We ran GFN1-xTB (tight binding) on CoNi4Si10 (Immm) and found that its volume of the unit cell is 438.9 Å³ and its number of atoms in the cell is 30.

When TaTi3Si4 (Pmmm) is calculated with DFT (PBEsol), the unit cell volume (Z = 1) is 117.2 Å³.

We ran r2SCAN meta-GGA on CsCdP (P-6m2) and found that its unit cell volume (3 atoms) is 98.22 Å³.

When B2 Ga3 Sb5 (#160) is calculated with vdW-DF2, the unit cell volume (hexagonal axes) is 845.8 Å³ and the number of formula units Z is 3.